Computed values

Formula  Space group  System  Method  Remark  Result
Sb2S3  #12  F_S center, on the 4i (0.43, 0, 0.66) site  HSE06  -  transition level ε(+1/-1) measured from the VBM 1.49 eV; transition level ε(+1/-1) measured down from the CBM 0.12 eV
ceria (CeO2)  Fm-3m  Tm on Ce's site  HSE06  4f levels left out  transition level ε(+2/+1) measured from the VBM 1.06 eV; transition level ε(+2/+1) measured down from the CBM 2.45 eV; transition level ε(+1/-1) measured from the VBM 1.26 eV; transition level ε(+1/-1) measured down from the CBM 2.25 eV